First-principles data

- Ta4Pt3S16 (C2/m): r2SCAN+rVV10 E_above_hull 38 meV per atom, energy of cohesion 5.19 eV atom⁻¹, density of states at the Fermi level 0.10 per eV per atom, γ$_{band}$ 5.3 mJ/(mol K²), theoretical density 6.80 g/cc, ΔH$_f$ (incl. SOC) -0.799 eV atom⁻¹
- Ba$_2$MgIn$_2$ (C2/m): r2SCAN meta-GGA E_above_hull 35 meV per atom, energy of cohesion 2.58 eV atom⁻¹, density of states at the Fermi level 0.69 per eV per atom, γ$_{band}$ 8.20 mJ/(mol K²), theoretical density 4.80 g/cc
- La6SeCl8 (R-3): r2SCAN+rVV10 E_above_hull 62 meV per atom, energy of cohesion 4.87 eV atom⁻¹, density of states at the Fermi level 0.49 per eV per atom, γ$_{band}$ 17.2 mJ/(mol K²), theoretical density 4.78 g/cc
- TlPrTe$_2$ (R$\bar{3}$m): r2SCAN+rVV10 vibrational entropy at 50 K 47.6 J/(mol K), vibrational entropy at 100 K 102.0 J/(mol K), vibrational entropy at 200 K 166.4 J/(mol K), vibrational entropy at 298 K 205.2 J/(mol K), vibrational entropy at 600 K 274.4 J/(mol K), vibrational entropy at 1000 K 325.6 J/(mol K)
- KTlAgCl$_4$ (Cmcm): r2SCAN+rVV10 E_above_hull 67 meV per atom, energy of cohesion 2.93 eV atom⁻¹, density of states at the Fermi level 0.36 per eV per atom, γ$_{band}$ 5.88 mJ/(mol K²), theoretical density 4.24 g/cc, ΔH$_f$ (incl. SOC) -1.237 eV atom⁻¹
- Ca$_2$Pd$_3$PtGa$_4$ (P$\bar{4}$m2): r2SCAN meta-GGA E_above_hull 29 meV per atom, energy of cohesion 4.15 eV atom⁻¹, density of states at the Fermi level 0.50 per eV per atom, γ$_{band}$ 11.8 mJ/(mol K²), theoretical density 7.78 g/cc, ΔH$_f$ (incl. SOC) -0.794 eV atom⁻¹
- CoNi2 (Pm): r2SCAN meta-GGA E_above_hull 37 meV per atom, energy of cohesion 4.66 eV atom⁻¹, density of states at the Fermi level 1.14 per eV per atom, γ$_{band}$ 8.07 mJ/(mol K²), theoretical density 9.22 g/cc
- CrMo2Co5 (Cmmm): PBEsol+DMFT γ$_{el}$ 39.448 mJ/(mol K²)
- CdBeTe$_2$ (Cm): r2SCAN+rVV10 constant-volume heat capacity (Cv, 50 K) 38.8 J/(mol K), constant-volume heat capacity (Cv, 100 K) 63.2 J/(mol K), constant-volume heat capacity (Cv, 200 K) 83.2 J/(mol K), constant-volume heat capacity (Cv, 298 K) 91.2 J/(mol K), constant-volume heat capacity (Cv, 600 K) 97.2 J/(mol K), constant-volume heat capacity (Cv, 1000 K) 98.8 J/(mol K)
- Zr$_6$RuRh$_5$ (Cmmm): r2SCAN meta-GGA E_above_hull 69 meV per atom, energy of cohesion 6.41 eV atom⁻¹, density of states at the Fermi level 0.83 per eV per atom, γ$_{band}$ 23.5 mJ/(mol K²), theoretical density 9.14 g/cc
- Sc$_3$MgAu$_4$ (R$\bar{3}$m): r2SCAN+rVV10, harmonic upper-to-lower edge frequency ratio of the lowest phonon band gap (r2SCAN, 1 if no gap) 1.84, r2SCAN-calculated energy of zero-point motion 24.4 meV per atom, r²SCAN-calculated S$_{vib}$ at 298 K 340.0 J/(mol K)
- CoRhAu (P4/nmm): PBEsol+DMFT γ$_{el}$ 23.703 mJ/(mol K²)